## Bi3SbSeTe5 [Cm]
PET-OMat-S+D3(BJ) (machine-learned potential) results
volume of the unit cell (20 atoms): 650.1 Å³

## tetragonal yttrium chromium platinum germanide Y2CrPt4Ge3 [P-4m2, #115]
DFT-r2SCAN results
volume of the conventional unit cell (Z = 1): 183.5 Å³

## monoclinic Hf3ZrSe6Te2 [P2/m, #10]
r2SCAN+D3(BJ) results
volume of the unit cell (12 atoms): 322.3 Å³
volume per atom: 26.86 Å³

## cubic calcium silver arsenide CaAgAs [F-43m, #216]
PET-OMAD-S (machine-learned potential) results
conventional cell volume: 270.4 Å³
number of formula units Z: 4

## tetragonal platinum indium selenide Pt8In2Se [P4/mmm, #123]
DFT (LDA) results
unit cell volume: 175.2 Å³
number of formula units Z: 1
volume per atom: 15.92 Å³

## LaIn3 [Pm-3m]
DFT-r2SCAN results
volume of the unit cell (4 atoms): 108.3 Å³

## trigonal Sb2AlP2As [P-3m1, #164]
DFT-PBEsol results
unit cell volume: 122.3 Å³
number of formula units Z: 1

## monoclinic Co-Pt-Ni-Al compound CoPt2NiAl4 [Pm, #6]
DFT-PBEsol results
cell volume: 105.1 Å³
number of atoms in the cell: 8
volume per atom: 13.14 Å³

## monoclinic lanthanum platinum silicide La2PtSi [P21/m, #11]
DFT-PBEsol results
unit cell volume: 198.2 Å³
number of formula units Z: 2
volume per atom: 24.78 Å³

## tetragonal mercury gold oxide HgAu2O2 [P41212, #92]
r2SCAN+D4 results
volume of the conventional unit cell: 326.2 Å³
number of atoms in the cell: 20
volume per atom: 16.31 Å³

## Mg2ZrHfS6 [R3]
PET-OMat-S (machine-learned potential) results
unit-cell volume (hexagonal axes): 635.6 Å³
number of formula units Z: 3
volume per atom: 21.19 Å³

## rhombohedral calcium cadmium zinc telluride CaCd2Zn2Te5 [R3m, #160]
DFT-r2SCAN results
unit cell volume (hexagonal axes): 1021 Å³
number of atoms in the cell: 30

## AgCd2BS4 [Pmn21]
DFT-r2SCAN results
unit cell volume (16 atoms): 329.6 Å³

## CaNiCl4 [I4/mcm]
optPBE-vdW results
volume of the conventional unit cell: 543.2 Å³
number of atoms in the cell: 24

## BaCoBr4 [I41/amd]
r2SCAN+U+rVV10 results
unit cell volume (24 atoms): 879.6 Å³

## cubic vanadium diselenide (VSe2) [Pa-3, #205]
r2SCAN+rVV10 results
volume of the unit cell (12 atoms): 240.6 Å³
volume per atom: 20.05 Å³